At the r2SCAN level, the (121) surface of Sc3Cu4Ge4 in Immm (remark: on (121), C next to Sc, H to Cu and Sc) shows a r2SCAN E_act for CH₄_ads dissociation of 1.34 eV, a kinetic barrier to dissociative adsorption of CH₄ gas with the r2SCAN meta-GGA of 1.096 eV and a CH₄ dissociation TS energy (r2SCAN) of 1.10 eV.